Ba2In3GaP4 (No. 156), start: r²SCAN, carriers: holes | G₀W₀@r²SCAN, with spin-orbit coupling where it matters, averaged at 300 K, over all directions | mean hole mass by G0W0 0.18 mₑ